First-principles data

- monoclinic Ag4 Ge1 Te8 Ti1 Zn2 in C2: SevenNet-0 (machine-learned potential) (remark: without LO-TO splitting) highest zone-center phonon 225 cm⁻¹